Computed values

* GdCa₆NaF₁₆ [P-6m2]: r²SCAN (remark: the magnetic order is undecided) highest magnetic moment on any atom 6.75 μ_B
* Sc4Hf2C4NBr [P-3m1]: r²SCAN mass density 6.74 g cm⁻³, decomposition energy ΔEd (compound minus competing phases) 101 meV atom⁻¹, cohesive energy 6.61 eV/atom, density of states at the Fermi level 0.07 per eV per atom
* WTeSe on ZrS2: r²SCAN+rVV10 with HSE06 band edges conduction band offset of WTeSe with respect to ZrS₂ 1.003 eV
* Hf₃LaN₄ [P6₃/mmc]: r²SCAN incompressibility 216 GPa
* Sr5InGa4 [P4/mmm]: r²SCAN N(EF) 0.22 per eV per atom
* BaZrWO6 [P-31c]: r²SCAN + SOC r2SCAN-calculated gap including spin-orbit effects 3.76 eV
* RhB [Pnma]: r²SCAN αs (opaque sample) 43 %, luminous transmittance T_lum for a 10 nm thin film 15 %, hyperbolic bandwidth 0.00 eV, interband ε2 averaged over 800–2500 nm 24
* Cd₂Ru [P4/mmm]: r²SCAN (remark: without LO-TO splitting) highest Γ-point phonon frequency 228 1/cm
* CoZr₂P [P2₁/m]: r²SCAN ΔEf -1.0 eV/atom
* CuY₂B₄O₁₀ [P2₁/c]: r²SCAN on-site magnetic moment m_Cu 0.68 μ_B
* MnRb₂Te₂ [Ibam]: r²SCAN+rVV10 (remark: without LO-TO splitting) highest Γ-point phonon frequency 196 1/cm
* Ag₂CaSe₂ [P-3m1]: r²SCAN highest phonon frequency ω_max 234 1/cm, highest zone-centre LO frequency 232 1/cm, centroid of the phonon DOS 111 1/cm, equivalent Debye temperature for the first phonon frequency moment 213 K, largest gap in the vibrational density of states (VDOS) 0 1/cm, zero-point energy 20.7 meV atom⁻¹
* Al₂CuPt [Cmme]: GGA-PBEsol frequency of the lowest Γ-point optical mode (negative values denote imaginary frequencies) 87.90 1/cm
* SnSe₂(0001) surface [R-3m], terminated by Se over Sn: r²SCAN+rVV10 surface energy per unit area 0.1 J m-2
* FrP₂IO₈ [C2/m]: r²SCAN energy above the convex hull 25 meV atom⁻¹, mass density 4.40 g cm⁻³, formation enthalpy with spin-orbit coupling -1.661 eV/atom
* Pt₅Y₄Ca [P4/mmm]: r²SCAN (remark: metallic, and in good metals electrons carry most of the heat) Pugh's ratio B/G 2.63, longitudinal elastic wave velocity (vl) 3.82 km s⁻¹, transverse speed of sound 1.92 km s⁻¹, mean sound speed 2.15 km s⁻¹, θ_Debye 231 K, minimum lattice thermal conductivity 0.56 W/(m·K)
* Cr₄FeLiO₈ [F-43m]: r²SCAN+U effective DOS Nv (T = 300 K) 2.2e+20 cm⁻³, E(VB) − E(VB−1) in the spin channel of the valence-band maximum 0.21 eV, magnitude of the VBM offset between spin channels 0.33 eV
* BiKF₆ [Ia-3]: HSE calculated lowest direct bandgap 5.48 eV, calculated Eg^SOC 5.44 eV, calculated lowest direct bandgap including spin-orbit interaction 5.51 eV
* TlHgRbCl₆ [P312], same cell size and shape as CsHgTlCl₆: BLYP (remark: doubtful) hole eff. mass (directional harmonic avg.) 4.934 m_e
* BiSrSbO₆ [P-31c]: r²SCAN per cent change in a-axis length for a unit-cell volume change of 1 per cent 0.15, % change in c per 1% change in cell volume 0.71
* Zn₅Zr₄La [P4/mmm]: r²SCAN interband ε2 averaged over 800–2500 nm 33
* GaRhFeZr [F-43m]: GGA-PBEsol (remark: without LO-TO splitting) highest Γ-point phonon frequency 229 1/cm
* ZrNb2Al [P4/mmm]: r²SCAN hyperbolic bandwidth 0.00 eV, interband ε2 averaged over 800–2500 nm 43
* Ag2In [Cmcm], -1.5% biaxial strain in the (001) plane: GGA-PBEsol (remark: doubtful: the k-mesh, or the interpolation on it, may be too coarse) frequency of the lowest Γ-point optical mode (negative values denote imaginary frequencies) 61.42 1/cm
* Si0.75Ge0.25/Si0.53125Ge0.46875 on Si0.75Ge0.25(001): HSE06 + SOC valence band offset of Si₀.₇₅Ge₀.₂₅ with respect to Si₀.₅₃₁₂₅Ge₀.₄₆₈₇₅ -0.221 eV, calculated band gap Eg of Si₀.₇₅Ge₀.₂₅ 1.020 eV, calculated band gap Eg of Si₀.₅₃₁₂₅Ge₀.₄₆₈₇₅ 0.920 eV
* Ga₂FeSc [Pnma]: r²SCAN EFG tensor eigenvalue Vzz for Sc 1.38 ×10²¹ V/m², ηQ(Sc) 0.92, magnitude of the Sc quadrupole coupling constant 7.34 MHz, highest NQR transition frequency for Sc 1.43 MHz, EFG tensor eigenvalue Vzz for Fe 1.33 ×10²¹ V/m², ηQ(Fe) 0.11
* CuZr₂As₂ [P6₃/mmc]: r²SCAN average DOS within approximately ±0.2 eV of the Fermi level 0.522 states/eV per atom, isotropic shear modulus μ (Hill approximation) 55.70 GPa, VRH Young's modulus 146.5 GPa, second-order elastic constant C11 212.5 GPa, second-order elastic constant C12 107.8 GPa, second-order elastic constant C13 104.0 GPa
* InPt₄Eu(110) surface [F-43m], terminated by a half-occupied layer of Pt over EuPt₂In: r²SCAN direction-averaged surface stress (tensile positive) 1.1 N/m
* RbSbS2 [P-1]: r²SCAN+rVV10 C44 9.7 GPa, C55 11.4 GPa, C66 11.2 GPa, C14 -0.8 GPa, C15 1.8 GPa, C16 2.8 GPa
* RuAg₂F₆ [C2/m]: r²SCAN shifted to the HSE06 gap n(589 nm) at 16° from the b axis 1.87, principal refractive index at 589 nm (axis inclined 21° to c) 1.89, principal refractive index at 589 nm (14° from a) 1.92
* Cs2SnI4 [I4/mmm]: HSE calculated electronic band gap 1.2 eV
* Pt₃Ni [Pmmn]: r²SCAN cell volume per atom 14 Å³ per atom